Calculated properties

Crystal; Symmetry; Case; Functional; Result
NaCuPaSe3; Cmcm; -; DFT (r2SCAN); "energy above hull 0.0 meV/atom; cohesive energy 4.45 eV/atom; density 6.19 g/cm³; formation energy with spin-orbit coupling -1.287 eV/atom"
Y2SiO4S; Pbcm; -; DFT (r2SCAN); "rms displacement at 298 K (Y, a) 0.069 Å; rms displacement at 298 K (Y, b) 0.065 Å; rms displacement at 298 K (Y, c) 0.074 Å; rms displacement at 298 K (Si, a) 0.058 Å; rms displacement at 298 K (Si, b) 0.061 Å; rms displacement at 298 K (Si, c) 0.060 Å"
GaV4C3; P6_3/mmc; -; DFT (r2SCAN); volume 10.3 Å³ per atom
HfCs2F4Br2; C2/m; +3% (001) biaxial strain; DFT (PBEsol); "energy relative to the unstrained cell 2.916 meV/atom; mean in-plane stress, positive in tension 0.651 GPa"
PtTa2S5; Cmcm; -; r²SCAN+rVV10; "colour CIELAB (L*) 64; colour CIELAB (a*) 1; colour CIELAB (b*) -2; colour CIELAB (C*) 2"
Sn2Zn4Ca3; C2/m; -; DFT (r2SCAN); "unscreened plasma energy of free electrons 3.51 eV; least unscreened plasma energy over polarisations 2.72 eV; lowest plasmon 12.44 eV; plasmonic quality −ε1/ε2 at 633 nm 0.22; sunlight absorbed by an opaque piece 41 %; daylight through a 10 nm film 23 %"
TiPt2Zn2; Cmmm; -; DFT (r2SCAN); "absorption of a small sphere in water (400 to 700 nm) 15 μm²/μm³; absorption of a small sphere in water (700 to 1350 nm) 5.6 μm²/μm³"
HfCl; P4/nmm; -; r²SCAN+D4; "density 8.44 g/cm³; energy above competing phases 369 meV/atom; states at Fermi level 0.58 per eV per atom"